| compound | space group | case | method | remark | thermoelectric power at 300 K and a carrier density of 1e+18 cm⁻³ [μV K⁻¹] | thermoelectric power at 300 K and a carrier density of 1e+19 cm⁻³ [μV K⁻¹] | thermoelectric power at 300 K and a carrier density of 1e+20 cm⁻³ [μV K⁻¹] | thermoelectric power at 300 K and a carrier density of 1e+21 cm⁻³ [μV K⁻¹] |
|---|---|---|---|---|---|---|---|---|
| BiMgO(AsO4) | No. 2 | CB electrons | HSE06 + SOC | - | -620 | -423 | -234 | -85 |
| YRhTeO6 | No. 163 | CB electrons | r2SCAN + SOC | The electrons are so heavy that they may hop rather than move in bands, which the calculation assumes | -776 | -578 | -379 | -178 |
| Ba(BF4)(PF6) | No. 189 | positive charge carriers (holes) | HSE06 + SOC | The holes are so heavy that they may hop rather than move in bands, which the calculation assumes | 775 | 577 | 379 | 182 |
| beta-AgVO3 | Cm | holes | HSE06 + SOC | The holes are so heavy that they may hop rather than move in bands, which the calculation assumes | 761 | 563 | 364 | 159 |
| ordered BaSe0.8S0.2 | No. 71 | CB electrons | r2SCAN + SOC | - | -497 | -301 | -125 | -33 |
| SrTiSi2O7 | No. 63 | positive charge carriers (holes) | r2SCAN + SOC | - | 661 | 462 | 264 | 78 |
| α-MgCl2 | - | positive charge carriers (holes) | HSE06 + SOC | - | 613 | 415 | 223 | 74 |
| CuSnSbSe3 | P21/m | electrons | r2SCAN + SOC | The undoped crystal's own electrons and holes change the coefficient by 10 μV/K or more up to 10¹⁹ per cm³ at 600 K and up to 10²⁰ at 900 K, and the second set's often at heavier doping and lower temperature too. Those values hang on the gap, and on giving electrons and holes the same relaxation time. r2SCAN usually makes a gap too narrow. HSE06 gives these bands a gap of 0.66 eV | -539 | -344 | -168 | -47 |
| Cu2ZnGeTe4 | I-4 | holes | HSE06 + SOC | - | 415 | 224 | 80 | 27 |
| YOF | No. 62 | CB electrons | HSE06 + SOC | - | -756 | -558 | -361 | -176 |
| LiIn(IO3)4 | No. 2 | positive charge carriers (holes) | HSE06 + SOC | - | 665 | 467 | 272 | 99 |
| BaGe2P2 | No. 105 | positive charge carriers (holes) | HSE06 + SOC | - | 352 | 168 | 52 | 41 |
| NaBeAs | No. 194 | positive charge carriers (holes) | r2SCAN + SOC | - | 457 | 265 | 113 | 47 |
| Sn3O4 | No. 55 | positive charge carriers (holes) | HSE06 + SOC | - | 534 | 338 | 157 | 44 |
| Rb2PdC2 | No. 164 | CB electrons | HSE06 + SOC | - | -511 | -315 | -138 | -37 |
| CaB5O7F3 | No. 36 | positive charge carriers (holes) | HSE06 + SOC | - | 671 | 473 | 280 | 119 |